Simulation summary

Task: estimate the SevenNet-0 (machine-learned potential) result for the (100) surface plane of Ti3Co (space group Imm2, orthorhombic) (5.7 Å film) (remark: doubtful).
Answer: surface energy γ 2.0 J/m^2